Computed values

SCAN+rVV10 gives CaAgZnSi2 [F222] (F222 order) (remark: doubtful: it includes the strain energy of another functional's geometry) an energy relative to the I-4m2 ordering of -1.201 meV per atom.